Within r2SCAN meta-GGA, Co3Sn2Se2 (R-3m) is found to have a volume dependence of the magnetic moment, ∂ln m/∂ln V of 1.19 and a hydrostatic bulk modulus of 102 GPa. Within HSE06 hybrid DFT, C in place of Ge or Si at the interface of Ge on Si0.25Ge0.75(001) (1.59×10¹⁴ per cm²) (remark: the alloy is an ordered stand-in) is found to have a bulk-to-interface segregation energy ΔE_seg (Si0.25Ge0.75 bulk reference) of -0.02 eV, an energy change on moving the impurity from bulk germanium to the interface of -0.13 eV, a dopant energy in bulk Ge relative to bulk Si0.25Ge0.75 of 0.11 eV and a band offset shift (Ge − Si0.25Ge0.75) of -0.01 eV. Within r²SCAN+rVV10, monoclinic K2 Pd2 Se4 U1 (No. 12) (at 300 K) (remark: metallic, and in good metals electrons carry most of the heat; the lattice part leaves out scattering by electrons, so may be too high) is found to have a κ_L along a of 1.3 W m-1 K-1, a lattice thermal conductivity κ_l in the b direction of 1.7 W m-1 K-1 and a κ_ph ∥ c of 0.85 W m-1 K-1. SnMg4O5 (I4/mmm) was studied in DFT (PBEsol), where its average volume per atom equals 11.2 A^3/atom. Within r2SCAN meta-GGA, Sc3Ag2Au (P4/mmm) is found to have a modulus of elasticity in shear of 37.5 GPa, a modulus of elasticity of 99.6 GPa, a Poisson ratio of 0.33, a mass per unit volume of 7.68 g/cm3, a hydrostatic bulk modulus of 97.3 GPa and a universal anisotropy of 0.69. Within r²SCAN with hybrid band edges, amorphous Hf0.7Al0.3O1.35N0.34 on GaN (remark: a learned potential made the glass) is found to have a hole tunneling barrier of 0.088 eV. Within HSE06 hybrid DFT, monoclinic Al1 Mo1 O3 (No. 15) (temperature: 300) (remark: without scattering by spins) is found to have a HSE06 BTE lattice thermal conductivity κ_L in the best-conducting direction at 300 K of 18.80 W m-1 K-1, a HSE06-BTE average κ_lat at 300 K with no isotope scattering of 17.97 W m-1 K-1, a κ_lat (a axis, 300 K, HSE06 BTE) of 18.80 W m-1 K-1, a κ_L along b at 300 K (BTE, HSE06) of 15.96 W m-1 K-1 and a phonon thermal conductivity along c at 300 K from Boltzmann transport calculations with the HSE06 hybrid functional of 17.95 W m-1 K-1. monoclinic Ag1 Mg2 Zn2 (No. 15) was studied in r2SCAN meta-GGA, where its average volume per atom equals 17.5 A^3/atom. Within r²SCAN shifted to the HSE06 gap, rhombohedral Ga1 Li4 O8 Rh3 (No. 166) is found to have an ordinary refractive index at 589 nm of 2.41 and a refractive index at 589 nm for light polarized along c of 2.16. Within r2SCAN meta-GGA, La2ScRh3As4 (P-4m2) is found to have a perceptual lightness L* of 70, a colour parameter a* of 0.00, a colour coordinate b* of -1 and a C* value in CIELAB color space of 1. Al in dilute solid solution in orthorhombic In1 Pt1 Sr1 (No. 62) was studied in r2SCAN meta-GGA (remark: it replaces In), where its enthalpy of dissolution per solute atom at saturation equals 0.25 eV and its volume change equals -6.6 Å³ per solute atom. Within r²SCAN+U, murdochite-type Mg6MnO8 (at 600 K) is found to have a cubic force at classical thermal amplitudes (% of harmonic) of 19, a four-phonon share of heat-carrying phonon scattering in per cent of 8 and an off-diagonal contribution to lattice thermal conductivity in percent of 12. A (201) slab of orthorhombic Bi1 Cd1 Li1 (No. 62) was studied in r²SCAN+D4, where its surface energy σ equals 0.36 J/m^2. tetragonal Ni1 Si1 Zr4 (No. 97) was studied in r2SCAN meta-GGA, where its real part of the relative permittivity at 633 nm equals -5.8 and its optical dielectric constant (imaginary part, 633 nm) equals 15. The Cr_Si defect in gamma-trisilicon tetranitride (No. 227) (site 8a at 0.12 0.12 0.12) was studied in HSE06 hybrid DFT, where its E(+2/+1) - E_VBM equals 0.50 eV, its E_CBM - E(+2/+1) equals 4.25 eV, its E(+1/0) - E_VBM equals 0.65 eV, its E_CBM - E(+1/0) equals 4.10 eV, its E(0/-1) - E_VBM equals 2.88 eV and its E_CBM - E(0/-1) equals 1.88 eV. The V_In defect in monoclinic indium orthoniobate (InNbO4) (No. 13) (in the growth that favours it most) was studied in r²SCAN with HSE06 band edges (remark: further charges may be stable), where its E_form at the VBM (q = +2) equals 2.59 eV, its E_form at the VBM (q = +1) equals 3.99 eV, its E_form at the VBM (q = 0) equals 5.94 eV, its E_form at the VBM (q = -1) equals 7.43 eV and its E_form at the VBM (q = -2) equals 9.07 eV. cubic Al12 Ni1 Sc4 (No. 229) was studied in r2SCAN meta-GGA, where its shortest Ni–Al bond length equals 2.33 Å, its distance between nearest aluminum atoms equals 2.76 Å and its shortest Sc–Al bond length equals 2.93 Å. Within r²SCAN with hybrid band edges, amorphous Nb0.6Ta0.4O2.5/4H-SiC (remark: a learned potential made the glass) is found to have a hole tunneling barrier of 2.222 eV. The H_i defect in triclinic Hf2 N2 O1 (No. 1) was studied in HSE06 hybrid DFT, where its E(+1/-1) - E_VBM equals 2.34 eV and its E_CBM - E(+1/-1) equals 0.82 eV. trigonal ordered Mg0.5Hg0.5Se (No. 156) was studied in r²SCAN+rVV10 (remark: without LO-TO splitting), where its highest phonon wavenumber at q = 0 (without LO–TO splitting) equals 276 1/cm. rhombohedral C3 Ga1 Hf1 In1 Ti4 (No. 160) was studied in r2SCAN meta-GGA, where its average volume per atom equals 14.1 A^3/atom. Within HSE06 + SOC, free holes in tetragonal As4 In2 Sn1 Zn1 (No. 121) is found to have a max. power factor/τ (Seebeck magnitude ≥ 100 μV/K, T = 300 K) of 5.4 ×10¹⁰ W/(m K² s) and a max. power factor/τ (Seebeck magnitude ≥ 100 μV/K, T = 600 K) of 24 ×10¹⁰ W/(m K² s). The (11-23) surface of MnCo2Ga5 (R-3m) was studied in r2SCAN meta-GGA, where its surface energy σ equals 1.19 J/m^2. A (101) slab of orthorhombic Co1 Cs2 F6 K1 (No. 71) (terminated by a half-occupied layer of K, with Cs beneath, from the bulk band edges) was studied in r²SCAN+U, where its surface ionization energy equals 5.40 eV.